| Crystal | Symmetry | Functional | Result |
|---|---|---|---|
| Ta4NBr | P4mm | MACE-MPA-0 (machine-learned potential) | volume of the unit cell 100.6 Å³; number of formula units Z 1 |
| Mg3ZnO4 | I-42m | DFT (PBEsol) | unit-cell volume 190.1 Å³; number of atoms in the cell 16 |
| inverse perovskite Sr3SnO | - | optB88-vdW | volume of the conventional unit cell 135.8 Å³; number of atoms in the cell 5 |
| Al5As3Sb2 | R3m | DFT (PBEsol) | unit cell volume (hexagonal axes) 773.4 Å³; number of formula units Z 3 |
| MgAgBi | P4/nmm | DFT (PBEsol) | unit cell volume 138.5 Å³; number of atoms in the cell 6 |
| ordered Mg0.25Cd0.5Hg0.25Te | P3m1 | DFT (PBEsol) | unit-cell volume (8 atoms) 272.6 Å³; volume per atom 34.07 Å³ |
| RbAlPBr | Cc | PBE+D3(BJ) | unit cell volume (16 atoms) 495.2 Å³ |
| Rb4AuH3 | Pmmm | r2SCAN+rVV10 | cell volume V (8 atoms) 246.2 Å³ |
| PdNiCu4Ga4 | P4mm | DFT (PBEsol) | unit cell volume (10 atoms) 129.7 Å³; volume per atom 12.97 Å³ |
| HfMoO4 | Pc | MACE-MPA-0 (machine-learned potential) | cell volume 139.7 Å³; number of atoms in the cell 12; volume per atom 11.64 Å³ |
| L12 TaRh3 | - | DFT (PBE) | unit cell volume 59.24 Å³; number of atoms in the cell 4 |
| YPd12Sn3 | P4/mmm | DFT (r2SCAN) | unit cell volume 261.0 Å³; number of atoms in the cell 16; volume per atom 16.31 Å³ |